First-principles data

La$_{2}$Ir$_{3}$AuSn$_{4}$ (space group P$\bar{4}$m2)
functional: DFT-r2SCAN
DOS at the Fermi level: 0.55 per eV per atom

Pd$_{8}$Te (space group I4/mmm)
functional: DFT-r2SCAN
DOS at the Fermi level: 0.99 per eV per atom

Cs$_{4}$UNp$_{3}$Se$_{8}$ (space group R$\bar{3}$m)
functional: r2SCAN+rVV10
DOS at the Fermi level: 0.042 per eV per atom

MnCo$_{2}$ (space group Cmmm)
functional: DFT-r2SCAN
DOS at the Fermi level: 0.24 per eV per atom

SrTaS$_{3}$ (space group Pnma)
functional: DFT-r2SCAN
DOS at the Fermi level: 0.19 per eV per atom

NbO$_{2}$ (space group P2$_{1}$/c)
functional: DFT-r2SCAN
DOS at the Fermi level: 0.073 per eV per atom

CrCoNi$_{2}$ (space group I$\bar{4}$m2)
functional: DFT-r2SCAN
DOS at the Fermi level: 0.97 per eV per atom

Mg$_{6}$GaAl$_{2}$ (space group C2/c)
functional: DFT-r2SCAN
DOS at the Fermi level: 0.37 per eV per atom

Ca$_{2}$PtZn (space group P4/mmm)
functional: DFT-r2SCAN
DOS at the Fermi level: 0.50 per eV per atom

RuPdZnAl (space group F-43m)
functional: DFT-r2SCAN
DOS at the Fermi level: 0.32 per eV per atom

YCoB4 (space group Pbam)
functional: DFT-r2SCAN
DOS at the Fermi level: 0.065 per eV per atom

Rh$_{6}$PtSn (space group C2/m)
functional: DFT-r2SCAN
DOS at the Fermi level: 1.39 per eV per atom

Pd2In2Sn (space group Pmmn)
functional: DFT-r2SCAN
DOS at the Fermi level: 0.28 per eV per atom

CoZn$_{2}$Si (space group P6$_{3}$/mmc)
functional: DFT-r2SCAN
DOS at the Fermi level: 0.23 per eV per atom

Ba$_{3}$Pt$_{4}$In$_{7}$ (space group C2/m)
functional: DFT-r2SCAN
DOS at the Fermi level: 0.41 per eV per atom

MoCoNi$_{6}$ (space group Amm2)
functional: DFT-r2SCAN
DOS at the Fermi level: 0.83 per eV per atom

Ba3Ag2Al4 (space group C2/m)
functional: DFT-r2SCAN
DOS at the Fermi level: 0.65 per eV per atom

Sn$_{6}$PSe$_{3}$S$_{2}$ (space group C2/m)
functional: r2SCAN+rVV10
DOS at the Fermi level: 0.27 per eV per atom

Sc$_{4}$Ru$_{2}$Zn (space group R$\bar{3}$m)
functional: DFT-r2SCAN
DOS at the Fermi level: 0.74 per eV per atom

Ta$_{2}$RuPt (space group C2/m)
functional: DFT-r2SCAN
DOS at the Fermi level: 0.69 per eV per atom

Y$_{3}$Pt$_{2}$Sn$_{3}$ (space group P$\bar{6}$2m)
functional: DFT-r2SCAN
DOS at the Fermi level: 0.41 per eV per atom

CrMn$_{2}$Co (space group Fm$\bar{3}$m)
functional: DFT-r2SCAN
DOS at the Fermi level: 0.35 per eV per atom

TiCr$_{3}$Ni$_{12}$ (space group P4/mmm)
functional: DFT-r2SCAN
DOS at the Fermi level: 0.83 per eV per atom

Sc$_{3}$NiRh$_{2}$In$_{3}$ (space group P$\bar{6}$2m)
functional: DFT-r2SCAN
DOS at the Fermi level: 0.64 per eV per atom

FeNi14Si (space group P4/mmm)
functional: DFT-r2SCAN
DOS at the Fermi level: 1.14 per eV per atom

Ca3PdAg (space group P21/c)
functional: DFT-r2SCAN
DOS at the Fermi level: 0.54 per eV per atom

Zr2PdPtCu2Al2 (space group P-4m2)
functional: DFT-r2SCAN
DOS at the Fermi level: 0.37 per eV per atom

CaRh$_{4}$In$_{6}$ (space group I$\bar{4}$2m)
functional: DFT-r2SCAN
DOS at the Fermi level: 0.55 per eV per atom

Sr2Rh6As5 (space group I4/mmm)
functional: DFT-r2SCAN
DOS at the Fermi level: 0.44 per eV per atom

UNpIr6 (space group P4/mmm)
functional: DFT-r2SCAN
DOS at the Fermi level: 0.57 per eV per atom

SrPd$_{5}$Si$_{3}$ (space group Cmcm)
functional: DFT-r2SCAN
DOS at the Fermi level: 0.36 per eV per atom

Y$_{2}$Pd$_{21}$Si$_{6}$ (space group Fm$\bar{3}$m)
functional: DFT-r2SCAN
DOS at the Fermi level: 0.47 per eV per atom